Calculated properties

formula & space group & method & result \\
\hline
tetragonal thorium rhodium silicide ThRh$_{2}$Si$_{2}$ & #139 & r2SCAN & unscreened Drude plasma energy 4.12 eV; unscreened plasma energy (minimum over polarisation directions) 3.53 eV; ħω of the lowest plasmon 16.58 eV; fraction of incident sunlight absorbed by an opaque specimen 46 %; VLT (10 nm film) 30 %; spectral width of the indefinite-permittivity range 0.00 eV \\
tetragonal strontium molybdenum nickel phosphide SrMoNiP$_{2}$ & #119 & r2SCAN & unscreened Drude plasma energy 2.79 eV; unscreened plasma energy (minimum over polarisation directions) 2.45 eV; ħω of the lowest plasmon 17.07 eV; fraction of incident sunlight absorbed by an opaque specimen 55 %; VLT (10 nm film) 31 %; spectral width of the indefinite-permittivity range 0.00 eV \\
tetragonal intermetallic NbPt$_{3}$Al$_{2}$ & #123 & r2SCAN & unscreened Drude plasma energy 5.51 eV; unscreened plasma energy (minimum over polarisation directions) 5.32 eV; ħω of the lowest plasmon 16.91 eV; plasmonic figure of merit −ε′/ε″ at 633 nm 0.05; fraction of incident sunlight absorbed by an opaque specimen 39 %; VLT (10 nm film) 26 % \\
tetragonal intermetallic Y$_{2}$Ni$_{3}$RhGa$_{4}$ & #115 & r2SCAN & unscreened Drude plasma energy 4.60 eV; unscreened plasma energy (minimum over polarisation directions) 3.72 eV; ħω of the lowest plasmon 14.21 eV; plasmonic figure of merit −ε′/ε″ at 633 nm 0.40; fraction of incident sunlight absorbed by an opaque specimen 37 %; VLT (10 nm film) 30 % \\
rhombohedral intermetallic SrPdAu$_{2}$ & #166 & r2SCAN & unscreened Drude plasma energy 4.16 eV; unscreened plasma energy (minimum over polarisation directions) 3.66 eV; ħω of the lowest plasmon 9.18 eV; plasmonic figure of merit −ε′/ε″ at 633 nm 0.40; fraction of incident sunlight absorbed by an opaque specimen 38 %; VLT (10 nm film) 33 % \\
orthorhombic intermetallic TiRhZn$_{2}$ & #59 & r2SCAN & unscreened Drude plasma energy 3.77 eV; unscreened plasma energy (minimum over polarisation directions) 3.21 eV; ħω of the lowest plasmon 14.45 eV; plasmonic figure of merit −ε′/ε″ at 633 nm 0.02; fraction of incident sunlight absorbed by an opaque specimen 44 %; VLT (10 nm film) 22 % \\
hexagonal intermetallic HoIrIn & #189 & r2SCAN & unscreened Drude plasma energy 3.29 eV; unscreened plasma energy (minimum over polarisation directions) 2.68 eV; ħω of the lowest plasmon 13.99 eV; plasmonic figure of merit −ε′/ε″ at 633 nm 0.16; fraction of incident sunlight absorbed by an opaque specimen 42 %; VLT (10 nm film) 31 % \\
orthorhombic copper gallium silicide Cu$_{6}$GaSi & #25 & r2SCAN & unscreened Drude plasma energy 7.37 eV; unscreened plasma energy (minimum over polarisation directions) 6.79 eV; ħω of the lowest plasmon 16.07 eV; plasmonic figure of merit −ε′/ε″ at 633 nm 1.7; fraction of incident sunlight absorbed by an opaque specimen 26 %; VLT (10 nm film) 52 % \\